## YScF6 [Fm-3m, No. 225]
DFT-r2SCAN results
vibrational entropy at 50 K: 25.6 J/(mol K)
vibrational entropy at 100 K: 75.2 J/(mol K)
vibrational entropy at 200 K: 161.6 J/(mol K)
vibrational entropy at 298 K: 225.6 J/(mol K)
vibrational entropy at 600 K: 353.6 J/(mol K)
vibrational entropy at 1000 K: 452.8 J/(mol K)

## PtPd3 [Cmmm, No. 65]
DFT-r2SCAN results
lowest zone-center optical phonon frequency (negative if imaginary): 101.6 cm⁻¹
directionally averaged linear coefficient of thermal expansion (CTE) at 300 K: 10.82 ppm/K
macroscopic Grüneisen parameter at 300 K: 2.439
constant-pressure heat capacity at 300 K: 103.00 J/(mol K)
entropy (298.15 K): 152.48 J/(mol K)

## Ag2InAlSe4 [I-4]
r2SCAN+rVV10 results
constant-volume heat capacity (Cv, 50 K): 84.0 J/(mol K)
constant-volume heat capacity (Cv, 100 K): 137.6 J/(mol K)
constant-volume heat capacity (Cv, 200 K): 176.8 J/(mol K)
constant-volume heat capacity (Cv, 298 K): 188.0 J/(mol K)
constant-volume heat capacity (Cv, 600 K): 196.8 J/(mol K)
constant-volume heat capacity (Cv, 1000 K): 198.4 J/(mol K)

## HfCuSi [Pnma, No. 62]
DFT-r2SCAN results
E_hull: 0.0 meV per atom
atomisation energy per atom: 5.61 eV per atom
Fermi-level density of states: 0.39 per eV per atom
bare Sommerfeld coefficient: 2.73 mJ/(mol K²)
volumetric mass density: 9.98 g cm⁻³
formation energy per atom including spin-orbit coupling: -0.639 eV per atom

## Ta4MoC4 [I4/m, No. 87]
DFT-r2SCAN results
E_hull: 0.0 meV per atom
atomisation energy per atom: 8.17 eV per atom
Fermi-level density of states: 0.24 per eV per atom
bare Sommerfeld coefficient: 5.04 mJ/(mol K²)
volumetric mass density: 13.46 g cm⁻³
formation energy per atom including spin-orbit coupling: -0.620 eV per atom

## TiCuGe [Pnma]
DFT-r2SCAN results
constant-volume heat capacity (Cv, 50 K): 15.0 J/(mol K)
constant-volume heat capacity (Cv, 100 K): 41.7 J/(mol K)
constant-volume heat capacity (Cv, 200 K): 63.3 J/(mol K)
constant-volume heat capacity (Cv, 298 K): 69.3 J/(mol K)
constant-volume heat capacity (Cv, 600 K): 73.5 J/(mol K)
constant-volume heat capacity (Cv, 1000 K): 74.4 J/(mol K)

## AgPd2Se3 [P-3m1, No. 164]
DFT-r2SCAN results
E_hull: 2 meV per atom
atomisation energy per atom: 3.43 eV per atom
Fermi-level density of states: 0.05 per eV per atom
bare Sommerfeld coefficient: 0.78 mJ/(mol K²)
volumetric mass density: 7.52 g cm⁻³

## Mg11Cu4Zn9 [Cmmm, No. 65]
DFT-r2SCAN results
E_hull: 96 meV per atom
atomisation energy per atom: 2.05 eV per atom
Fermi-level density of states: 0.29 per eV per atom
bare Sommerfeld coefficient: 16.6 mJ/(mol K²)
volumetric mass density: 4.61 g cm⁻³